According to PET-OMAD-S (machine-learned potential), ordered Ga₀.₅Al₀.₅ (space group Cmmm, No. 65) has a cell volume V (4 atoms) of 68.53 Å³.